At the GAM level, MnRe3Ga4Si4 (I4mm) shows a unit cell volume of 310.8 Å³, a number of formula units Z of 2 and a volume per atom of 12.95 Å³.

At the r2SCAN+rVV10 level, LiBi4S7 (P-3m1) shows a unit cell volume of 290.9 Å³, a number of atoms in the cell of 12 and a volume per atom of 24.24 Å³.

According to vdW-DF3-opt2, mercury indium selenide (HgIn2Se4) (I-4) has a unit cell volume (14 atoms) of 402.2 Å³ and a volume per atom of 28.73 Å³.

At the DFT-PBE level, Li2PbGeS4 (I-42m) shows a unit cell volume (16 atoms) of 341.8 Å³ and a volume per atom of 21.36 Å³.

At the DFT-PBEsol level, SrCuInS3 (Cmcm) shows a unit cell volume (Z = 4) of 484.1 Å³ and a volume per atom of 20.17 Å³.

At the DFT-PBEsol level, YbRu2Si2 (I4/mmm) shows a unit cell volume (10 atoms) of 162.4 Å³ and a volume per atom of 16.24 Å³.

At the DFT-r2SCAN level, SnGe (F-43m) shows a unit cell volume of 230.3 Å³, a number of formula units Z of 4 and a volume per atom of 28.78 Å³.

According to DFT-PBEsol, Ag2MgZnAs2 (P-4m2) has a unit cell volume (6 atoms) of 117.7 Å³.

At the vdW-DF2 level, rocksalt rubidium bromide shows a unit cell volume (Z = 4) of 343.8 Å³.

According to DFT-r2SCAN, Ni5B3 (I4/mcm) has a unit cell volume (Z = 4) of 269.8 Å³ and a volume per atom of 8.430 Å³.

According to rVV10, HfPtS4 (C2/m) has a unit cell volume (12 atoms) of 253.0 Å³.

At the r2SCAN+rVV10 level, Mg10Cd4SnTe16 (Pma2) shows a unit cell volume of 2113 Å³, a number of atoms in the cell of 62 and a volume per atom of 34.08 Å³.

At the optPBE-vdW level, Si2Sb2Te5Se (P1) shows a unit cell volume of 331.1 Å³, a number of atoms in the cell of 10 and a volume per atom of 33.11 Å³.

According to r2SCAN+U, Mn3TiO6 (P1) has a unit cell volume of 218.4 Å³ and a number of formula units Z of 2.

According to r2SCAN+D3(BJ), carbon diselenide (CSe2) (Pa-3) has a unit cell volume (Z = 4) of 359.1 Å³.

According to DFT-r2SCAN, La2ZrTiSb2 (P-4m2) has a unit cell volume of 164.5 Å³ and a number of formula units Z of 1.

According to TM, TaRuPtPd (Pmmm) has a unit cell volume of 59.63 Å³ and a number of atoms in the cell of 4.

According to SevenNet-l3i5 (machine-learned potential), AgHfPd (P4/nmm) has a unit cell volume of 110.8 Å³ and a number of formula units Z of 2.

At the r2SCAN+rVV10 level, NaLaSb2 (P-62m) shows a unit cell volume (12 atoms) of 407.0 Å³.

According to PET-OMat-S+D3(BJ) (machine-learned potential), In2GaAsSb2 (P3m1) has a unit cell volume (Z = 1) of 184.9 Å³.

At the r2SCAN+rVV10 level, Sr2GaTaO6 (I4/m) shows a unit cell volume of 243.8 Å³, a number of formula units Z of 2 and a volume per atom of 12.19 Å³.

According to revPBE, molybdenum (Mo) (Im-3m) has a unit cell volume (2 atoms) of 31.82 Å³.

At the DFT-r2SCAN level, Y4RhGa3 (Pmm2) shows a unit cell volume (Z = 1) of 185.6 Å³ and a volume per atom of 23.20 Å³.

According to DFT-r2SCAN, D022 hafnium trialuminide (I4/mmm) has a unit cell volume (Z = 2) of 136.2 Å³.